DFT results

r2SCAN+rVV10 gives nickel (111) on a rhombohedral gallium oxide (0001) substrate a shortest distance across of 2.46 Å and an interface dipole of -0.0444 eV. r2SCAN gives ZrSr$_6$O$_8$ (space group Fm$\bar{3}$m) (at 4 GPa) a lowest optical phonon at the zone centre (negative if imaginary) of 73.95 cm⁻¹, a mean lattice thermal conductivity at 300 K of 7.072 W/(m K) and a mean lattice thermal conductivity at 300 K with a single isotope of each element of 7.098 W/(m K). r2SCAN predicts that Sn$_4$PtPd$_{15}$ (space group P4/mmm) has a computed band gap of 0.00 eV. r2SCAN+SOC predicts that valence-band holes in Ca$_2$VO$_7$As (space group Cm) has a Seebeck coefficient at 900 K (doping 1e+18 per cm³) of 857 μV/K, a Seebeck coefficient at 900 K (doping 1e+19 per cm³) of 658 μV/K, a Seebeck coefficient at 900 K (doping 1e+20 per cm³) of 460 μV/K and a Seebeck coefficient at 900 K (doping 1e+21 per cm³) of 266 μV/K. HSE06 gives Cu7Si (space group Fm-3m) (-1% uniaxial strain along [110]) (remark: without LO-TO splitting) a highest zone-center phonon frequency of 276 cm⁻¹. HSE06+SOC gives negative charge carriers (e⁻) in wurtzite-stannite copper zinc silicon selenide a Seebeck coefficient at 300 K (doping 1e+18 per cm³) of -260 μV/K, a Seebeck coefficient at 300 K (doping 1e+19 per cm³) of -99 μV/K and a Seebeck coefficient at 300 K (doping 1e+20 per cm³) of -34 μV/K. r2SCAN+SOC gives InCu$_2$KCl$_6$ (space group R$\bar{3}$) a valence spin splitting of 0.00 meV, a valence spin splitting coefficient α of 0.00 eV Å, a conduction spin splitting of 0.00 meV and a conduction spin splitting coefficient α of 0.00 eV Å. r2SCAN predicts that Zr$_2$ScN$_3$ (space group Immm) has an interband ε2 (0.5 eV) of 5.5, an interband ε2 (0.75 eV) of 12, an interband ε2 (1 eV) of 20, an interband ε2 (1.25 eV) of 5.6, an interband ε2 (1.5 eV) of 2.5 and an interband ε2 (2 eV) of 0.80. r2SCAN predicts that SnTaMg (space group P4/nmm) has a states at Fermi level with spin-orbit coupling of 0.37 per eV per atom. r2SCAN predicts that ordered Mg$_2$IrGe$_{0.5}$Si$_{0.5}$ (space group P$\bar{6}$m2) has a unscreened plasma energy of free electrons of 5.12 eV, a least unscreened plasma energy over polarisations of 1.03 eV, a lowest plasmon of 17.36 eV, a sunlight absorbed by an opaque piece of 48 % and a width of hyperbolic range of 0.48 eV. r2SCAN predicts that Ca3Cu2O5 (space group Immm) (at 600 K) has a frequency below which heat is carried in 100 nm grains (50%) of 130 cm-1 and a frequency below which heat is carried in 100 nm grains (90%) of 306 cm-1. B3PW91 gives TlThTe$_2$Cl (space group P$\bar{1}$) a computed widest gap near the Fermi level of 2.558 eV and a computed gap between filled and empty levels of 2.558 eV.